{"formula": "Mo4SeF16", "sg": "P-1", "xc": "r²SCAN+U+rVV10", "unit cell volume (Z = 2) [Å³]": 600.2, "volume per atom [Å³]": 14.29}
{"formula": "lithium manganese(III) oxide (LiMnO2)", "sg": "C2/c", "xc": "r²SCAN+U", "unit cell volume [Å³]": 147.7, "number of atoms in the cell": 16}
{"formula": "CoPTe", "sg": "Pbca", "xc": "HSE", "unit cell volume (Z = 8) [Å³]": 399.9, "volume per atom [Å³]": 16.66}
{"formula": "Hf6Ni7Ga8Al8", "sg": "Fm-3m", "xc": "GGA-PBE", "unit cell volume (116 atoms) [Å³]": 1749}
{"formula": "CsHoZnTe3", "sg": "Cmcm", "xc": "HSE", "unit cell volume (24 atoms) [Å³]": 886.3, "volume per atom [Å³]": 36.93}
{"formula": "Al2PAs", "sg": "Cm", "xc": "GFN1-xTB (tight binding)", "unit cell volume [Å³]": 515.1, "number of formula units Z": 6}
{"formula": "Zn2Cd4S3Se3", "sg": "P3m1", "xc": "PET-OMAD-S (machine-learned potential)", "unit cell volume (12 atoms) [Å³]": 293.7}
{"formula": "Ta3Rh4Al", "sg": "P4/mmm", "xc": "GGA-PBE", "unit cell volume (Z = 1) [Å³]": 123.4}
{"formula": "Al2NiIr2FeTi2", "sg": "P-4m2", "xc": "r²SCAN-L", "unit cell volume (Z = 1) [Å³]": 107.4}
{"formula": "fangite (Tl3AsS4)", "xc": "r²SCAN+D4", "unit cell volume (Z = 4) [Å³]": 896.3}
{"formula": "BiSrTl3Te4", "sg": "Cm", "xc": "r²SCAN+rVV10", "unit cell volume (Z = 2) [Å³]": 672.3}
{"formula": "InLa3SiTe7", "sg": "P63", "xc": "r²SCAN", "unit cell volume (Z = 2) [Å³]": 789.8}
{"formula": "MgCs2I4", "sg": "P21/m", "xc": "GGA-PBEsol", "unit cell volume [Å³]": 662.3, "number of atoms in the cell": 14, "volume per atom [Å³]": 47.31}
{"formula": "GaIn3As4", "sg": "Cm", "xc": "MACE-MPA-0 (machine-learned potential)", "unit cell volume [Å³]": 453.1, "number of atoms in the cell": 16, "volume per atom [Å³]": 28.32}
{"formula": "SrCa2I6", "sg": "P-62m", "xc": "Hartree-Fock", "remark": "doubtful: it relaxed to a cell whose proportions differ from the given one's by over 8%", "unit cell volume (Z = 1) [Å³]": 393.5}
{"formula": "Pu3Ru2Pb", "sg": "P4/mmm", "xc": "GGA-PBE", "unit cell volume (Z = 2) [Å³]": 267.5}
{"formula": "Mo3Ti2Nb", "sg": "Amm2", "xc": "HSE", "unit cell volume (12 atoms) [Å³]": 192.1}
{"formula": "rubidium perrhenate (RbReO4)", "sg": "I-42m", "xc": "r²SCAN", "unit cell volume (Z = 2) [Å³]": 259.7}
{"formula": "FeCrV2", "sg": "Fm-3m", "xc": "vdW-DF", "unit cell volume [Å³]": 197.4, "number of formula units Z": 4, "volume per atom [Å³]": 12.34}
{"formula": "Ni2Pd2Pt2Fe4CoMn", "sg": "Pm", "xc": "GGA-PBEsol", "unit cell volume [Å³]": 150.8, "number of formula units Z": 1}
{"formula": "LuVAsO", "sg": "Pmma", "xc": "r²SCAN+D3(BJ)", "unit cell volume [Å³]": 140.9, "number of formula units Z": 2}
{"formula": "SnNbHfS6", "sg": "R3", "xc": "vdW-DF3-opt1", "unit cell volume (hexagonal axes) [Å³]": 587.6, "number of atoms in the cell": 27}
{"formula": "In4N2PSb", "sg": "Cm", "xc": "HSE", "unit cell volume (16 atoms) [Å³]": 353.1}
{"formula": "magnetite (iron(II,III) oxide)", "sg": "Fd-3m", "xc": "r²SCAN+rVV10", "unit cell volume [Å³]": 599.0, "number of formula units Z": 8}